First-principles data

vdW-DF-cx run on Ta3B4 [Immm], rhenium incorporated on the tantalum sublattice (Re(Ta)) (7-fold site), 1 in 15 finished: D(E) averaged from about 0.4 eV below to about 0.4 eV above E_F = 0.299 states/eV per atom
r2SCAN meta-GGA run on CaY3Al8 [R3m], -2% biaxial strain in the (0001) plane finished: D(E) averaged from about 0.4 eV below to about 0.4 eV above E_F = 0.495 states/eV per atom, E_strained − E_unstrained = 8.811 meV per atom, average in-plane normal stress (+ tensile, − compressive) = -3.611 GPa